Computed values

When CsKPaF6 (space group P-31c) is calculated with r²SCAN, the mean electron effective mass is 0.80 electron masses.
We ran r²SCAN on a Sb–Ga defect pair (Sb_Si–Ga_Si) in Si-I and found that its binding energy (positive if they attract) (Ga_Si(-1) + Sb_Si(+1) → Ga_Si–Sb_Si(0)) is 0.62 eV.